DFT results

InV(BF4)F2 in P1 by HSE06 -> calculated E$_{g}$^dir 3.49 eV